Computed values

r²SCAN+D3 run on amorphous As31Sb15Si13Te41 (remark: a learned potential made the glass) finished: ΔE_form = 0.051 eV per atom